DFT results

Ti3MnCo2 (P4/mmm, no. 123) by r2SCAN meta-GGA -> average QTAIM atomic volume of Ti 9.8 Å3, average QTAIM atomic volume of Mn 16.1 Å3, average QTAIM atomic volume of Co 16.6 Å3
LaPt5 (P6/mmm, no. 191) by r2SCAN meta-GGA -> superconducting Tc for a Coulomb pseudopotential of 0.10 0.80 K, superconducting Tc for a Coulomb pseudopotential of 0.16 0.17 K
Ce3PN5 (I4/mcm, no. 140) by r2SCAN meta-GGA -> E_form -1.5 eV/atom
Ca6SbO8 (Fm-3m, no. 225) by r2SCAN meta-GGA -> lightness (L*) 42, a* value -4, b* value 5, C*ab 7